Compound, Symmetry, Theory, Remark, Result
CoTa, P-6m2, PBEsol, -, cell volume V 28.27 Å³; number of atoms in the cell 2
FeO4P, Cmcm, r2SCAN, not the ground state, unit cell volume 258.0 Å³; number of atoms in the cell 24
Ga4W, Im-3m, r2SCAN, -, unit cell volume 199.6 Å³; number of formula units Z 2
GaSbSeTe2, C2, PBEsol, -, unit-cell volume (Z = 4) 572.4 Å³
CTaTi, Cmmm, PBE, -, unit cell volume (12 atoms) 163.4 Å³; volume per atom 13.62 Å³
As2In3Sb, I-4m2, PBEsol, -, unit-cell volume (12 atoms) 363.9 Å³; volume per atom 30.32 Å³
Cs3Ni2STe3Tl, P21, r2SCAN, -, volume of the conventional unit cell (Z = 2) 670.4 Å³
Ho2S4Sr, Pnma, r2SCAN, -, cell volume V 679.3 Å³; number of atoms in the cell 28
CoNiSi, Pnma, vdW-DF-C09, -, volume of the unit cell (12 atoms) 126.8 Å³
AlCu2Ti, P4mm, PBE, -, volume of the unit cell 55.79 Å³; number of formula units Z 1
P2S32Se31Si31, P1, vdW-DF3-opt2, -, conventional cell volume 2340 Å³; number of atoms in the cell 96
spinel MgSc2Se4, -, r2SCAN, -, unit-cell volume (Z = 8) 1396 Å³